Simulation summary

At the r2SCAN level, La2TeF4 (space group R-3m) shows a density of states effective mass for electrons of 9.4 m_e, a conduction-band effective DOS at 300 K of 7.3e+20 per cm³, a splitting between the lowest and second-lowest conduction bands of 0.10 eV, an effective mass (holes) of 0.97 m_e, an effective hole mass for density of states calculations of 3.3 m_e and a N_v at 300 K of 1.5e+20 per cm³. At the r²SCAN+rVV10 level, CdPrCsTe3 (space group Cmcm) shows a density of states effective mass for electrons of 0.81 m_e, a conduction-band effective DOS at 300 K of 1.8e+19 per cm³, a splitting between the lowest and second-lowest conduction bands of 0.14 eV, an effective mass (holes) of 0.52 m_e, an effective hole mass for density of states calculations of 0.80 m_e and a N_v at 300 K of 1.8e+19 per cm³. According to r²SCAN+rVV10, Hg2Sb3Br (space group C2/c) has a density of states effective mass for electrons of 0.66 m_e, a conduction-band effective DOS at 300 K of 1.4e+19 per cm³, a splitting between the lowest and second-lowest conduction bands of 0.80 eV, an effective mass (holes) of 0.32 m_e, an effective hole mass for density of states calculations of 0.48 m_e and a N_v at 300 K of 8.3e+18 per cm³. According to r2SCAN, TiK3OF5 (space group Cm) has a density of states effective mass for electrons of 25 m_e, a conduction-band effective DOS at 300 K of 3.2e+21 per cm³, a splitting between the lowest and second-lowest conduction bands of 0.75 eV, an effective hole mass for density of states calculations of 44 m_e, a N_v at 300 K of 7.4e+21 per cm³ and an energy separation between the two highest valence bands of 0.00 eV. According to r²SCAN+rVV10, GaRbI2 (space group R-3m) has a density of states effective mass for electrons of 0.58 m_e, a conduction-band effective DOS at 300 K of 1.1e+19 per cm³, a splitting between the lowest and second-lowest conduction bands of 1.02 eV, an effective mass (holes) of 3.1 m_e, an effective hole mass for density of states calculations of 12 m_e and a N_v at 300 K of 1.1e+21 per cm³. According to r²SCAN+U, NaLiWCl6 (space group P-31c) has a density of states effective mass for electrons of 4.7 m_e, a conduction-band effective DOS at 300 K of 2.6e+20 per cm³, a ΔE to next CB (same spin) of 0.00 eV, an effective mass (holes) of 9.2 m_e, an effective hole mass for density of states calculations of 14 m_e and a N_v at 300 K of 1.4e+21 per cm³. According to r²SCAN+rVV10, YCeO2Br2 (space group P4mm) has a density of states effective mass for electrons of 3.2 m_e, a conduction-band effective DOS at 300 K of 1.4e+20 per cm³, a ΔE to next CB (same spin) of 0.18 eV, an effective hole mass for density of states calculations of 28 m_e and a N_v at 300 K of 3.7e+21 per cm³. At the r2SCAN level, CaP2N4 (space group Cc) shows a density of states effective mass for electrons of 1.2 m_e, a conduction-band effective DOS at 300 K of 3.5e+19 per cm³, a splitting between the lowest and second-lowest conduction bands of 0.11 eV, an effective mass (holes) of 1.3 m_e, an effective hole mass for density of states calculations of 2.3 m_e and a N_v at 300 K of 9e+19 per cm³. According to r2SCAN, kolbeckite (ScPO4·2H2O) has a density of states effective mass for electrons of 9.6 m_e, a conduction-band effective DOS at 300 K of 7.5e+20 per cm³, a splitting between the lowest and second-lowest conduction bands of 0.00 eV, an effective mass (holes) of 5.0 m_e, an effective hole mass for density of states calculations of 5.8 m_e and a N_v at 300 K of 3.5e+20 per cm³. At the r²SCAN+rVV10 level, C7H16AgN3O4 (space group P-1) shows a density of states effective mass for electrons of 18 m_e, a conduction-band effective DOS at 300 K of 1.9e+21 per cm³, a splitting between the lowest and second-lowest conduction bands of 0.07 eV, an effective mass (holes) of 19 m_e, an effective hole mass for density of states calculations of 16 m_e and a N_v at 300 K of 1.6e+21 per cm³. At the r2SCAN level, PbAsO2Cl (space group P212121) shows a density of states effective mass for electrons of 1.9 m_e, a conduction-band effective DOS at 300 K of 6.3e+19 per cm³, a splitting between the lowest and second-lowest conduction bands of 0.04 eV, an effective mass (holes) of 5.6 m_e, an effective hole mass for density of states calculations of 7.4 m_e and a N_v at 300 K of 5e+20 per cm³. According to r2SCAN, ZnBaPF (space group P4/nmm) has a density of states effective mass for electrons of 0.40 m_e, a conduction-band effective DOS at 300 K of 6.5e+18 per cm³, a splitting between the lowest and second-lowest conduction bands of 1.12 eV, an effective mass (holes) of 0.62 m_e, an effective hole mass for density of states calculations of 3.2 m_e and a N_v at 300 K of 1.5e+20 per cm³. At the r²SCAN+rVV10 level, ordered Cs0.5Na0.5SnBr3 (space group R3) shows a density of states effective mass for electrons of 1.5 m_e, a conduction-band effective DOS at 300 K of 4.5e+19 per cm³, a splitting between the lowest and second-lowest conduction bands of 0.06 eV, an effective mass (holes) of 0.35 m_e, an effective hole mass for density of states calculations of 0.34 m_e and a N_v at 300 K of 4.9e+18 per cm³. At the r²SCAN+rVV10 level, C15H14CuIN6O2 (space group P-1) shows a density of states effective mass for electrons of 8.3 m_e, a conduction-band effective DOS at 300 K of 6e+20 per cm³, a splitting between the lowest and second-lowest conduction bands of 0.00 eV, an effective hole mass for density of states calculations of 16 m_e, a N_v at 300 K of 1.6e+21 per cm³ and an energy separation between the two highest valence bands of 0.15 eV. At the r2SCAN level, WAgAsO6 (space group P-31c) shows a density of states effective mass for electrons of 0.91 m_e, a conduction-band effective DOS at 300 K of 2.2e+19 per cm³, a splitting between the lowest and second-lowest conduction bands of 0.00 eV, an effective mass (holes) of 1.8 m_e, an effective hole mass for density of states calculations of 3.8 m_e and a N_v at 300 K of 1.8e+20 per cm³. At the r2SCAN level, RhSbSe (space group P213) shows a density of states effective mass for electrons of 5.1 m_e, a conduction-band effective DOS at 300 K of 2.9e+20 per cm³, a splitting between the lowest and second-lowest conduction bands of 0.00 eV, an effective mass (holes) of 0.39 m_e, an effective hole mass for density of states calculations of 2.1 m_e and a N_v at 300 K of 7.5e+19 per cm³. At the r²SCAN+rVV10 level, BaCa3S4 (space group P63/mmc) shows a density of states effective mass for electrons of 1.4 m_e, a conduction-band effective DOS at 300 K of 3.9e+19 per cm³, a splitting between the lowest and second-lowest conduction bands of 0.00 eV, an effective mass (holes) of 0.64 m_e, an effective hole mass for density of states calculations of 0.71 m_e and a N_v at 300 K of 1.5e+19 per cm³. At the r2SCAN level, Zr3Ni3Bi4 (space group I-43d) shows a density of states effective mass for electrons of 0.89 m_e, a conduction-band effective DOS at 300 K of 2.1e+19 per cm³, a splitting between the lowest and second-lowest conduction bands of 0.00 eV, an effective mass (holes) of 1.5 m_e, an effective hole mass for density of states calculations of 7.5 m_e and a N_v at 300 K of 5.2e+20 per cm³. According to r²SCAN+rVV10, C4H2O3 (space group P212121) has a density of states effective mass for electrons of 8.0 m_e, a conduction-band effective DOS at 300 K of 5.7e+20 per cm³, a splitting between the lowest and second-lowest conduction bands of 0.00 eV, an effective mass (holes) of 4.3 m_e, an effective hole mass for density of states calculations of 8.8 m_e and a N_v at 300 K of 6.6e+20 per cm³. According to r²SCAN+rVV10, C10H11BrN3O3Re (space group P-1) has a density of states effective mass for electrons of 5.6 m_e, a conduction-band effective DOS at 300 K of 3.3e+20 per cm³, a splitting between the lowest and second-lowest conduction bands of 0.04 eV, an effective mass (holes) of 15 m_e, an effective hole mass for density of states calculations of 8.9 m_e and a N_v at 300 K of 6.7e+20 per cm³. According to r²SCAN+U, Mn7F18 (space group P-1) has a density of states effective mass for electrons of 4.0 m_e, a conduction-band effective DOS at 300 K of 2e+20 per cm³, a ΔE to next CB (same spin) of 0.70 eV, an absolute energy difference between the majority- and minority-spin conduction band edges of 3.08 eV, an effective mass (holes) of 4.1 m_e and an effective hole mass for density of states calculations of 6.1 m_e. At the r²SCAN+rVV10 level, Ho4RuBr5 (space group P42/nnm) shows a density of states effective mass for electrons of 4.2 m_e, a conduction-band effective DOS at 300 K of 2.1e+20 per cm³, a splitting between the lowest and second-lowest conduction bands of 0.00 eV, an effective mass (holes) of 1.7 m_e, an effective hole mass for density of states calculations of 1.3 m_e and a N_v at 300 K of 3.9e+19 per cm³. According to r2SCAN, Zn2Ba2B6O13 (space group P-1) has a density of states effective mass for electrons of 0.61 m_e, a conduction-band effective DOS at 300 K of 1.2e+19 per cm³, a splitting between the lowest and second-lowest conduction bands of 0.83 eV, an effective mass (holes) of 6.7 m_e, an effective hole mass for density of states calculations of 5.2 m_e and a N_v at 300 K of 2.9e+20 per cm³. At the r2SCAN level, ordered Cu3Ta0.5Nb0.5Se4 (space group F-43m) shows a density of states effective mass for electrons of 2.7 m_e, a conduction-band effective DOS at 300 K of 1.1e+20 per cm³, a splitting between the lowest and second-lowest conduction bands of 0.29 eV, an effective mass (holes) of 0.82 m_e, an effective hole mass for density of states calculations of 1.9 m_e and a N_v at 300 K of 6.4e+19 per cm³. According to r²SCAN+rVV10, C8H7BrO4 (space group P21/c) has a density of states effective mass for electrons of 2.6 m_e, a conduction-band effective DOS at 300 K of 1.1e+20 per cm³, a splitting between the lowest and second-lowest conduction bands of 0.00 eV, an effective mass (holes) of 5.7 m_e, an effective hole mass for density of states calculations of 4.7 m_e and a N_v at 300 K of 2.5e+20 per cm³. According to r²SCAN+rVV10, CoPaTe2 (space group R3m) has a density of states effective mass for electrons of 5.7 m_e, a conduction-band effective DOS at 300 K of 3.4e+20 per cm³, a ΔE to next CB (same spin) of 0.14 eV, an absolute energy difference between the majority- and minority-spin conduction band edges of 0.10 eV, an effective mass (holes) of 7.8 m_e and an effective hole mass for density of states calculations of 8.5 m_e. At the r2SCAN level, Li2BiCO7P (space group P21) shows a density of states effective mass for electrons of 5.9 m_e, a conduction-band effective DOS at 300 K of 3.6e+20 per cm³, a splitting between the lowest and second-lowest conduction bands of 0.00 eV, an effective mass (holes) of 1.5 m_e, an effective hole mass for density of states calculations of 7.4 m_e and a N_v at 300 K of 5.1e+20 per cm³. At the r²SCAN+rVV10 level, BaSr2Te3 (space group Immm) shows a density of states effective mass for electrons of 0.89 m_e, a conduction-band effective DOS at 300 K of 2.1e+19 per cm³, a splitting between the lowest and second-lowest conduction bands of 0.45 eV, an effective mass (holes) of 0.66 m_e, an effective hole mass for density of states calculations of 1.2 m_e and a N_v at 300 K of 3.3e+19 per cm³. At the r²SCAN+rVV10 level, Bi2TbTl3Te6 (space group C2/m) shows a density of states effective mass for electrons of 0.34 m_e, a conduction-band effective DOS at 300 K of 5e+18 per cm³, a splitting between the lowest and second-lowest conduction bands of 0.21 eV, an effective mass (holes) of 0.62 m_e, an effective hole mass for density of states calculations of 1.0 m_e and a N_v at 300 K of 2.5e+19 per cm³. According to r²SCAN+U, Fe5WP6O24 (space group P1) has a density of states effective mass for electrons of 14 m_e, a conduction-band effective DOS at 300 K of 1.3e+21 per cm³, a ΔE to next CB (same spin) of 0.00 eV, an absolute energy difference between the majority- and minority-spin conduction band edges of 0.21 eV, an effective hole mass for density of states calculations of 16 m_e and a N_v at 300 K of 1.6e+21 per cm³. At the r2SCAN level, AgCu2PS4 (space group I-42m) shows a density of states effective mass for electrons of 0.26 m_e, a conduction-band effective DOS at 300 K of 3.2e+18 per cm³, a splitting between the lowest and second-lowest conduction bands of 0.34 eV, an effective mass (holes) of 1.0 m_e, an effective hole mass for density of states calculations of 2.2 m_e and a N_v at 300 K of 8.2e+19 per cm³. According to r2SCAN, Li4Y3InS8 (space group R-3m) has a density of states effective mass for electrons of 0.39 m_e, a conduction-band effective DOS at 300 K of 6e+18 per cm³, a splitting between the lowest and second-lowest conduction bands of 1.02 eV, an effective mass (holes) of 1.0 m_e, an effective hole mass for density of states calculations of 3.1 m_e and a N_v at 300 K of 1.4e+20 per cm³.